DFT results

formula	space group	theory	remark	result
FeSr<sub>2</sub>O<sub>4</sub>	No. 139	r2SCAN+U	has imaginary modes	most imaginary phonon frequency -368 cm-1
Co<sub>2</sub>Ni<sub>3</sub>Li<sub>5</sub>O<sub>10</sub>	No. 2	r2SCAN+U	-	field gradient Vzz (Co) -16.2 ×10²¹ V/m²; field gradient's asymmetry (Co) 0.19; quadrupole coupling size (Co) 165 MHz; highest NQR line (Co) 35.1 MHz